DFT results

r²SCAN+U run on Ba3Fe2O5 [Immm] finished: free path beyond which half of the heat is carried at 300 K by the Boltzmann equation in r2SCAN+U = 21.0 nm, share of the heat-carrying phonons' scattering that is by four-phonon collisions at 300 K by the Boltzmann equation in r2SCAN+U = 6.6 %
r²SCAN+U run on Mn2Ge3O8 [C2/m] finished: free path beyond which half of the heat is carried at 300 K by the Boltzmann equation in r2SCAN+U = 50.3 nm, share of the heat-carrying phonons' scattering that is by four-phonon collisions at 300 K by the Boltzmann equation in r2SCAN+U = 4.1 %
r²SCAN+U run on CuMg30MnO32 [P4/mmm] finished: free path beyond which half of the heat is carried at 300 K by the Boltzmann equation in r2SCAN+U = 298.6 nm, share of the heat-carrying phonons' scattering that is by four-phonon collisions at 300 K by the Boltzmann equation in r2SCAN+U = 3.2 %